Simulation summary

When a (10$\bar{1}$2) slab of Zr$_{2}$Fe$_{3}$Ge in P6$_{3}$/mmc, hexagonal (top layer Zr, then 2 Fe, Zr and Fe) is calculated with DFT-r2SCAN, the surface energy is 2.22 J m-2.

When the (112) surface of Fe3Ir4 in C2/m is calculated with DFT-r2SCAN, the surface energy is 2.27 J m-2.

When a (100) slab of chalcopyrite zinc silicon nitride is calculated with DFT-r2SCAN, the surface energy is 2.76 J m-2.

We ran DFT (LDA) on a (110) slab of HfFeB$_{4}$ in Cmmm, orthorhombic (11.1-Å-thick slab) (remark: doubtful: it includes the strain energy of another functional's geometry) and found that its surface energy is 3.67 J m-2.

When the (110) surface of IrNi3 in P4/mmm (7.3 Å film) is calculated with DFT (LDA) (remark: doubtful: it includes the strain energy of another functional's geometry), the surface energy is 3.31 J m-2.

When a (20$\bar{2}$1) slab of SrPd$_{5}$ in P6/mmm, hexagonal is calculated with DFT-r2SCAN, the surface energy is 1.37 J m-2.

When the (0001) surface of Ba3MnN3 in P63/m (ending in Ba3MnN3 over Ba3MnN3) is calculated with DFT-r2SCAN, the surface energy is 0.49 J m-2.

We ran DFT-r2SCAN on a (21$\bar{3}$0) slab of HfZr$_{4}$N in P6$_{3}$/mmc, hexagonal and found that its surface energy is 1.92 J m-2.

When a (001) slab of Rb$_{3}$ReO$_{5}$ in P$\bar{4}$2$_{1}$m, tetragonal is calculated with DFT-r2SCAN, the surface energy is 0.38 J m-2.

When a (010) slab of Sr$_{2}$ZnPBi in P2$_{1}$/m, monoclinic (6.7-Å-thick slab) is calculated with N12, the surface energy is 0.67 J m-2.

When a (10$\bar{1}$) slab of BaGa$_{2}$As$_{2}$ in P2$_{1}$/c, monoclinic (top layer Ga, then BaGaAs$_{2}$) is calculated with r2SCAN+rVV10, the surface energy is 0.64 J m-2.

We ran DFT-r2SCAN on a (010) slab of FePTe in P2$_{1}$/c, monoclinic (spin polarisation off) and found that its surface energy is 1.13 J m-2.